Simulation summary

Within r2SCAN, a neutral Va_{N} center in Ti₁₀Mo₆N₁₅ (P4/mmm) is found to have a M_tot(with vacancy) − M_tot(pristine) of 0.00 μB.

A neutral Va_{O} center in ordered Rb₀.₅K₀.₅TaTeO₆ (P312) was studied in HSE06, where its M_tot(with vacancy) − M_tot(pristine) equals 0.00 μB.

A neutral Va_{V} center in VIr₂Al₈ (Immm) was studied in r2SCAN, where its M_tot(with vacancy) − M_tot(pristine) equals 0.00 μB.

Within r2SCAN, a neutral Va_{Gd} center in Gd₁₂Al₁₂O₃₅ (P1) is found to have a M_tot(with vacancy) − M_tot(pristine) of 6 μB.

A neutral Si vacancy in Ca3SiO5 (P63mc) was studied in r2SCAN, where its M_tot(with vacancy) − M_tot(pristine) equals 2 μB.

Within r2SCAN, a neutral Va_{O} center in ZnMoO₄ (P2/c) is found to have a M_tot(with vacancy) − M_tot(pristine) of 0.36 μB.

A neutral Va_{Br} center in Ba₄AsTe₂Br (R3̄m) was studied in r2SCAN+rVV10, where its M_tot(with vacancy) − M_tot(pristine) equals 1 μB.

Within r2SCAN, a neutral O vacancy in SrLaHfIrO6 (Pc) is found to have a M_tot(with vacancy) − M_tot(pristine) of 0.00 μB.